Formula & Symmetry & Functional & Result \\
\hline
Bi1 Ge2 La6 Te3 & C2/m, monoclinic & r2SCAN+rVV10 & ΔE$_{hull}$ 3 meV per atom; atomization energy per atom 5.17 eV/atom; density of states at the Fermi level 0.24 per eV per atom; unrenormalised electronic heat capacity coefficient 6.7 mJ/(mol K²); volumetric mass density 6.50 g/cm^3; formation energy per atom including spin-orbit coupling -1.538 eV/atom \\
Al7 Ga1 Sr2 & P$\bar{4}$m2, tetragonal & r2SCAN & ΔE$_{hull}$ 23 meV per atom; atomization energy per atom 3.44 eV/atom; density of states at the Fermi level 0.22 per eV per atom; unrenormalised electronic heat capacity coefficient 5.1 mJ/(mol K²); volumetric mass density 3.26 g/cm^3 \\
La6 Pd1 Sb2 & P$\bar{6}$2m, hexagonal & r2SCAN+rVV10 & ΔE$_{hull}$ 36 meV per atom; atomization energy per atom 4.82 eV/atom; density of states at the Fermi level 0.76 per eV per atom; unrenormalised electronic heat capacity coefficient 16.11 mJ/(mol K²); volumetric mass density 6.96 g/cm^3; formation energy per atom including spin-orbit coupling -0.882 eV/atom \\
Hf2 Ni3 Zn1 & P4mm, tetragonal & r2SCAN & ΔE$_{hull}$ 72 meV per atom; atomization energy per atom 5.09 eV/atom; density of states at the Fermi level 0.40 per eV per atom; unrenormalised electronic heat capacity coefficient 5.64 mJ/(mol K²); volumetric mass density 11.42 g/cm^3; formation energy per atom including spin-orbit coupling -0.404 eV/atom \\
Nb3 Pt2 Ta3 & R32, rhombohedral & r2SCAN & ΔE$_{hull}$ 0.0 meV per atom; atomization energy per atom 7.28 eV/atom; density of states at the Fermi level 1.06 per eV per atom; unrenormalised electronic heat capacity coefficient 20.08 mJ/(mol K²); volumetric mass density 14.58 g/cm^3; formation energy per atom including spin-orbit coupling -0.476 eV/atom \\
Sc1 Sn6 Ta6 & P6/mmm, hexagonal & r2SCAN & ΔE$_{hull}$ 0.0 meV per atom; atomization energy per atom 5.67 eV/atom; density of states at the Fermi level 0.16 per eV per atom; unrenormalised electronic heat capacity coefficient 4.9 mJ/(mol K²); volumetric mass density 11.25 g/cm^3; formation energy per atom including spin-orbit coupling -0.186 eV/atom \\
Al1 In2 Pd4 Sr1 & R$\bar{3}$m, rhombohedral & r2SCAN & ΔE$_{hull}$ 79 meV per atom; atomization energy per atom 4.02 eV/atom; density of states at the Fermi level 0.44 per eV per atom; unrenormalised electronic heat capacity coefficient 8.32 mJ/(mol K²); volumetric mass density 8.05 g/cm^3 \\
Ca1 Cr1 Ge3 & P6$_{3}$/mmc, hexagonal & r2SCAN & ΔE$_{hull}$ 10 meV per atom; atomization energy per atom 3.77 eV/atom; density of states at the Fermi level 0.07 per eV per atom; unrenormalised electronic heat capacity coefficient 0.80 mJ/(mol K²); volumetric mass density 5.46 g/cm^3 \\
Hf3Ir2AuAl3 & P-62m & r2SCAN & ΔE$_{hull}$ 38 meV per atom; atomization energy per atom 6.16 eV/atom; density of states at the Fermi level 0.17 per eV per atom; unrenormalised electronic heat capacity coefficient 3.69 mJ/(mol K²); volumetric mass density 12.74 g/cm^3; formation energy per atom including spin-orbit coupling -0.897 eV/atom \\
Al1 C2 Cr4 Si1 & P$\bar{6}$m2, hexagonal & r2SCAN & ΔE$_{hull}$ 36 meV per atom; atomization energy per atom 4.79 eV/atom; density of states at the Fermi level 0.43 per eV per atom; unrenormalised electronic heat capacity coefficient 8.08 mJ/(mol K²); volumetric mass density 5.43 g/cm^3 \\
Ba3 Pd4 Si4 & Immm, orthorhombic & r2SCAN & ΔE$_{hull}$ 107 meV per atom; atomization energy per atom 4.43 eV/atom; density of states at the Fermi level 0.53 per eV per atom; unrenormalised electronic heat capacity coefficient 13.9 mJ/(mol K²); volumetric mass density 6.28 g/cm^3 \\
Hf2TiRu & P4/mmm & r2SCAN & ΔE$_{hull}$ 57 meV per atom; atomization energy per atom 6.31 eV/atom; density of states at the Fermi level 0.94 per eV per atom; unrenormalised electronic heat capacity coefficient 8.88 mJ/(mol K²); volumetric mass density 11.39 g/cm^3; formation energy per atom including spin-orbit coupling -0.393 eV/atom \\
Au3 Pd3 Te8 & R$\bar{3}$m, rhombohedral & r2SCAN+rVV10 & ΔE$_{hull}$ 85 meV per atom; atomization energy per atom 3.36 eV/atom; density of states at the Fermi level 0.59 per eV per atom; unrenormalised electronic heat capacity coefficient 19.6 mJ/(mol K²); volumetric mass density 8.61 g/cm^3; formation energy per atom including spin-orbit coupling -0.159 eV/atom \\
Ag1 Bi1 In3 & P2$_{1}$/m, monoclinic & r2SCAN+rVV10 & ΔE$_{hull}$ 91 meV per atom; atomization energy per atom 2.69 eV/atom; density of states at the Fermi level 0.40 per eV per atom; unrenormalised electronic heat capacity coefficient 4.75 mJ/(mol K²); volumetric mass density 8.66 g/cm^3; formation energy per atom including spin-orbit coupling 0.038 eV/atom \\
Sn1 Ti1 V2 & P4$_{2}$/mmc, tetragonal & r2SCAN & ΔE$_{hull}$ 118 meV per atom; atomization energy per atom 4.52 eV/atom; density of states at the Fermi level 0.66 per eV per atom; unrenormalised electronic heat capacity coefficient 6.20 mJ/(mol K²); volumetric mass density 6.65 g/cm^3; formation energy per atom including spin-orbit coupling -0.202 eV/atom \\
CrTe5 & P2/m & r2SCAN+rVV10 & ΔE$_{hull}$ 50 meV per atom; atomization energy per atom 2.85 eV/atom; density of states at the Fermi level 0.22 per eV per atom; unrenormalised electronic heat capacity coefficient 3.12 mJ/(mol K²); volumetric mass density 6.54 g/cm^3; formation energy per atom including spin-orbit coupling -0.139 eV/atom \\